{"formula": "Co4MnFe3", "sg": "No. 229", "xc": "r²SCAN+rVV10", "total spin moment [μB/formula unit]": 18.87}
{"formula": "CsHf9N12", "sg": "P31m", "xc": "r²SCAN", "net magnetic moment per f.u. [Bohr magnetons]": 0.00}
{"formula": "SrPdF6", "sg": "R-3m", "xc": "r²SCAN+rVV10", "total spin moment [μB per formula unit]": 0.00}
{"formula": "ZnIn2Br4", "sg": "No. 4", "xc": "PBE", "magnetic moment [μB per formula unit]": 0.00}
{"formula": "BN", "sg": "Fm-3m", "xc": "r²SCAN", "total spin moment [μB/formula unit]": 0.00}
{"formula": "YFeC", "sg": "No. 131", "xc": "r²SCAN", "magnetic moment [μB per formula unit]": 0.00}
{"formula": "LaCeInGe2", "sg": "No. 65", "xc": "PBEsol+SOC", "remark": "another spin order may be lower", "net magnetic moment [μB/formula unit]": 0.62}
{"formula": "NaScSnS4", "sg": "P4122", "xc": "r²SCAN", "total spin moment [μB/formula unit]": 0.00}
{"formula": "SrMn7O12", "sg": "No. 204", "xc": "r²SCAN", "total spin moment per formula unit [μB]": 27.0}
{"formula": "Pd8NiPt", "sg": "No. 65", "xc": "PBEsol", "remark": "doubtful; another spin order may be lower", "net magnetic moment [μB per formula unit]": 2.64}
{"formula": "Li2CdSnS4", "sg": "No. 31", "xc": "HSE06", "total magnetic moment per formula unit [μB]": 0.00}
{"formula": "LaIrIn2", "sg": "Cmcm", "xc": "r²SCAN", "magnetic moment [μB per formula unit]": 0.00}